Computed values

Q: What does r2SCAN give for LuCuSi (P63/mmc)?
A: The shear elastic modulus is 65.1 GPa, the Young's modulus (Y) is 162 GPa, the ν is 0.24, the volumetric mass density is 8.50 g/cm^3, the modulus of hydrostatic compression is 99.1 GPa and the universal anisotropy is 0.83.

Task: estimate the PBEsol result for Pb3CdSeTe3 (Cm).
Answer: atomic volume 30.5 Å³/atom